Computed values

| Formula | Symmetry | Theory | Unit cell volume [Å³] | Number of atoms in the cell |
|---|---|---|---|---|
| tetragonal Pa2Pb3O8 | P4/mmm | r2SCAN | 235.9 | 13 |